First-principles data

With r2SCAN+U, we obtain for lithium iron(III) pyrophosphate (Aem2) a conventional cell volume of 590.5 Å³ and a number of formula units Z of 4. Calculations on rock-salt MnO (Fm-3m) with r2SCAN+U yield a unit cell volume (8 atoms) of 87.60 Å³ and a volume per atom of 10.95 Å³. With DFT (PBEsol), we obtain for La5AsP3Sb (Cm) a unit cell volume of 566.6 Å³ and a number of formula units Z of 2. Calculations on the Ti-Mo-Cu compound TiMoCu (F-43m) with WC yield a cell volume (Z = 4) of 207.6 Å³. Calculations on Zn8S7Se (P3m1) with r2SCAN+rVV10 yield a unit cell volume of 315.6 Å³ and a number of formula units Z of 1. With DFT (r2SCAN), we obtain for InSiSe3 (R-3) a unit-cell volume (hexagonal axes, 30 atoms) of 785.1 Å³. Calculations on the Pt-Pd-Cu compound Pt5PdCu4 (P4/mmm) with EAM (force field) yield a cell volume V (Z = 1) of 132.0 Å³. With DFT (r2SCAN), we obtain for InGa3PBi3 (Amm2) a conventional cell volume (16 atoms) of 487.2 Å³ and a volume per atom of 30.45 Å³. Calculations on orthorhombic lead(II) chloride with BLYP yield a unit cell volume (12 atoms) of 646.9 Å³. Calculations on the hafnium niobium oxide HfNbO4 (P-4m2) with DFT (PBE) yield a cell volume V of 65.90 Å³, a number of formula units Z of 1 and a volume per atom of 10.98 Å³. Calculations on kesterite-type copper zinc germanium sulfide with r2SCAN+D3(BJ) yield a volume of the conventional unit cell of 291.6 Å³ and a number of atoms in the cell of 16. Calculations on Ag3SbS3 (P21/c) with r2SCAN+rVV10 yield a volume of the unit cell of 598.9 Å³ and a number of formula units Z of 4. Calculations on GaSiS (P-3m1) with hybrid DFT (HSE06) yield a unit cell volume of 138.5 Å³ and a number of formula units Z of 2. Calculations on the uranium molybdenum carbide UMoC2 (Pnma) with DFT (PBEsol) yield a unit cell volume of 194.9 Å³ and a number of formula units Z of 4. Calculations on ordered W0.5Mo0.5S0.5Se1.5 (Pm) with r2SCAN+D3(BJ) yield a cell volume V of 119.3 Å³, a number of atoms in the cell of 6 and a volume per atom of 19.89 Å³. Calculations on C4H6N2Se2Ge (Pmmn) with rVV10 (remark: doubtful: it relaxed to a cell whose proportions differ from the given one's by over 8%) yield a volume of the conventional unit cell of 418.4 Å³, a number of formula units Z of 2 and a volume per atom of 13.95 Å³.